Calculated properties

1. Cs6H2Br3F (space group C2/m): r2SCAN+rVV10 nearest-neighbour bond length d(Cs–F) 3.04 Å, nearest-neighbour bond length d(Cs–H) 3.17 Å, nearest-neighbour bond length d(Cs–Br) 3.53 Å
2. YSc6Hf2 (space group P-6m2, no. 187): r2SCAN mean Y Bader volume 28.4 Å3, mean Sc Bader volume 20.8 Å3, mean Hf Bader volume 34.5 Å3